When SrZnOSe (Pnma) is calculated with r2SCAN, the quadrupole coupling size (Zn) is 20.6 MHz, the highest NQR line (Zn) is 6.06 MHz, the field gradient Vzz (O) is 7.06 ×10²¹ V/m², the field gradient's asymmetry (O) is 0.55, the quadrupole coupling size (O) is 4.37 MHz and the highest NQR line (O) is 1.25 MHz. When TaPd2Cu (Pmmn) is calculated with r2SCAN, the quadrupole coupling size (Pd) is 37.2 MHz, the highest NQR line (Pd) is 10.8 MHz, the field gradient Vzz (Cu) is 3.12 ×10²¹ V/m², the field gradient's asymmetry (Cu) is 0.18, the quadrupole coupling size (Cu) is 16.6 MHz and the highest NQR line (Cu) is 8.34 MHz.